Q: What does r2SCAN-L give for orthorhombic Ba3Ag11 (Immm)?
A: The unit cell volume is 699.2 Å³, the number of formula units Z is 2 and the volume per atom is 24.97 Å³.

Task: estimate the r²SCAN result for LaYSc2 (Cmmm).
Answer: volume of the unit cell (Z = 2) 235.7 Å³

Task: estimate the r²SCAN result for cubic Mg2Ni21B6 (Fm-3m).
Answer: volume of the conventional unit cell (Z = 4) 1132 Å³

Q: What does PBEsol give for tetragonal Li2MgCdAs2 (P-4m2)?
A: The unit-cell volume is 118.9 Å³, the number of formula units Z is 1 and the volume per atom is 19.82 Å³.

Task: estimate the r2SCAN+rVV10 result for Ti5Ni3 (R-3m).
Answer: volume of the unit cell (hexagonal axes, Z = 9) 1030 Å³ and volume per atom 14.30 Å³

Q: What does MACE-MPA-0 (machine-learned potential) give for tetragonal VMnRu2 (P4/mmm)?
A: The cell volume V is 54.32 Å³, the number of atoms in the cell is 4 and the volume per atom is 13.58 Å³.

Task: estimate the PBEsol result for tetragonal YLuO2H2 (P-4m2).
Answer: volume of the conventional unit cell 138.8 Å³ and number of formula units Z 2

Q: What does r2SCAN+U give for FeP2O7 (P21)?
A: The unit cell volume is 271.6 Å³ and the number of atoms in the cell is 20.

Q: What does r2SCAN+rVV10 give for Pd3TeSSe4 (P3m1)?
A: The conventional cell volume is 181.5 Å³ and the number of atoms in the cell is 9.

Q: What does r²SCAN give for monoclinic CaMg5Se6 (C2/m)?
A: The volume of the conventional unit cell is 514.6 Å³ and the number of atoms in the cell is 24.

Task: estimate the vdW-DF2 result for tetragonal LiSr2CuO4 (P4/mmm).
Answer: volume of the conventional unit cell (8 atoms) 114.8 Å³

Q: What does r²SCAN give for cubic cesium perchlorate?
A: The conventional cell volume is 492.5 Å³ and the number of formula units Z is 4.

Q: What does rev-vdW-DF2 give for 1T-platinum diselenide?
A: The unit cell volume is 61.72 Å³, the number of formula units Z is 1 and the volume per atom is 20.57 Å³.

Q: What does r²SCAN give for tetragonal LaCo2Zn9 (I4_1/amd)?
A: The unit cell volume is 730.6 Å³ and the number of atoms in the cell is 48.

Task: estimate the r²SCAN result for tetragonal disilicon carbide (Si2C) (P4_2/ncm).
Answer: volume of the conventional unit cell (12 atoms) 167.9 Å³

Q: What does rigid-ion Morse (force field) give for MgAl2ZrO6 (P-3m1)?
A: The cell volume is 106.3 Å³ and the number of formula units Z is 1.

Q: What does PBEsol give for PbHgSSe (Pmm2)?
A: The unit cell volume (Z = 1) is 100.8 Å³.

Task: estimate the r²SCAN result for Pb4CdSe3Te2 (C2/m).
Answer: unit cell volume (20 atoms) 601.6 Å³

Task: estimate the r2SCAN0 result for tetragonal ScAlN2 (P-4m2).
Answer: volume of the unit cell (4 atoms) 49.05 Å³

Task: estimate the r²SCAN result for tetragonal MgPd2Si2 (I4/mmm).
Answer: cell volume (10 atoms) 163.0 Å³

Task: estimate the PBEsol result for rhombohedral Pd3Ni2AgIn2 (R3m).
Answer: conventional cell volume (hexagonal axes, Z = 3) 360.2 Å³ and volume per atom 15.01 Å³

Task: estimate the B3LYP result for Cu2MnAl Heusler alloy.
Answer: volume of the conventional unit cell 219.7 Å³ and number of formula units Z 4

Q: What does PET-OMAD-S (machine-learned potential) give for tetragonal SrCaW2O8 (I-4)?
A: The volume of the conventional unit cell is 326.8 Å³, the number of atoms in the cell is 24 and the volume per atom is 13.61 Å³.

Task: estimate the EAM (force field) result for orthorhombic Cu3Al (Pmmn).
Answer: cell volume V 99.43 Å³ and number of formula units Z 2